Computed values

formula & space group & theory & result \\
\hline
KAm(SO4)2 & P-1 & r2SCAN & effective density of valence states at 300 K 1e+21 per cm³; distance to the next valence band of its spin 0.01 eV; distance to the valence top of the other spin 1.51 eV \\
Mg30CoMnO32 & P4/mmm & r2SCAN+U & effective density of valence states at 300 K 2.8e+20 per cm³; distance to the next valence band of its spin 0.00 eV; distance to the valence top of the other spin 1.10 eV \\
C13H11CoNO6 & #2 & r2SCAN+rVV10 & effective density of valence states at 300 K 9.6e+20 per cm³; distance to the next valence band of its spin 0.08 eV; distance to the valence top of the other spin 0.52 eV \\
BaTi10O20 & P-1 & r2SCAN+U & effective density of valence states at 300 K 4.5e+20 per cm³; distance to the next valence band of its spin 0.03 eV; distance to the valence top of the other spin 2.76 eV \\
Ba5Sb2 & #15 & r2SCAN+rVV10 & effective density of valence states at 300 K 6.7e+19 per cm³; distance to the next valence band of its spin 0.00 eV; distance to the valence top of the other spin 0.09 eV \\
K2UNpS6 & P21/c & r2SCAN+rVV10 & effective density of valence states at 300 K 2e+19 per cm³; distance to the next valence band of its spin 0.00 eV; distance to the valence top of the other spin 0.42 eV \\
Sn2PuRbF8 & #10 & r2SCAN+rVV10 & effective density of valence states at 300 K 2.6e+21 per cm³; distance to the next valence band of its spin 0.00 eV; distance to the valence top of the other spin 1.79 eV \\
Fe4Nb2O9 & Cc & r2SCAN+U & effective density of valence states at 300 K 1.1e+21 per cm³; distance to the next valence band of its spin 0.00 eV; distance to the valence top of the other spin 0.02 eV \\
FeSeCl7 & #1 & r2SCAN+U+rVV10 & effective density of valence states at 300 K 4.9e+20 per cm³; distance to the next valence band of its spin 0.00 eV; distance to the valence top of the other spin 0.01 eV \\
Mn3As2O8 & #14 & r2SCAN+U & effective density of valence states at 300 K 3.3e+20 per cm³; distance to the next valence band of its spin 0.00 eV; distance to the valence top of the other spin 0.40 eV \\
C10H10Cl2CoN2O2 & C2/c & r2SCAN+rVV10 & effective density of valence states at 300 K 6.3e+20 per cm³; distance to the next valence band of its spin 0.00 eV; distance to the valence top of the other spin 0.91 eV \\
MnNa6F8 & #225 & r2SCAN+U & effective density of valence states at 300 K 2e+21 per cm³; distance to the next valence band of its spin 0.00 eV \\
MgV2O2F6 & C2 & r2SCAN+U & effective density of valence states at 300 K 8.8e+20 per cm³; distance to the next valence band of its spin 0.08 eV; distance to the valence top of the other spin 1.89 eV \\
GdAt2Br & #12 & r2SCAN+rVV10 & effective density of valence states at 300 K 2.7e+19 per cm³; distance to the next valence band of its spin 0.49 eV \\
RbBiNiBr6 & P312 & r2SCAN+U+rVV10 & effective density of valence states at 300 K 1.1e+21 per cm³; distance to the next valence band of its spin 0.19 eV; distance to the valence top of the other spin 0.04 eV \\
KNiH9C2O10 & #2 & r2SCAN+U & effective density of valence states at 300 K 7.6e+19 per cm³; distance to the next valence band of its spin 0.47 eV; distance to the valence top of the other spin 0.47 eV \\
Cr4Al2Se9 & #165 & r2SCAN & effective density of valence states at 300 K 4.9e+18 per cm³; distance to the next valence band of its spin 0.12 eV; distance to the valence top of the other spin 0.13 eV \\
WRb3I2F6 & #12 & r2SCAN+U & effective density of valence states at 300 K 2e+20 per cm³; distance to the next valence band of its spin 0.10 eV; distance to the valence top of the other spin 0.00 eV \\
PmCeCl5 & #11 & r2SCAN+U & effective density of valence states at 300 K 4e+20 per cm³; distance to the next valence band of its spin 0.00 eV \\
In2UBr6 & P21/c & r2SCAN+U & effective density of valence states at 300 K 4.2e+20 per cm³; distance to the next valence band of its spin 0.00 eV; distance to the valence top of the other spin 0.04 eV \\
IrRb2Cl4F2 & #12 & r2SCAN+rVV10 & effective density of valence states at 300 K 1.4e+20 per cm³; distance to the next valence band of its spin 0.30 eV; distance to the valence top of the other spin 0.27 eV \\
VRb3Br6 & #14 & r2SCAN+U+rVV10 & effective density of valence states at 300 K 5.8e+20 per cm³; distance to the next valence band of its spin 0.00 eV; distance to the valence top of the other spin 0.38 eV \\
TiNpRbO5 & #15 & r2SCAN & effective density of valence states at 300 K 2.7e+20 per cm³; distance to the next valence band of its spin 0.02 eV; distance to the valence top of the other spin 1.69 eV \\
La6ReO12 & R-3 & r2SCAN & effective density of valence states at 300 K 2.5e+20 per cm³; distance to the next valence band of its spin 2.03 eV; distance to the valence top of the other spin 2.12 eV \\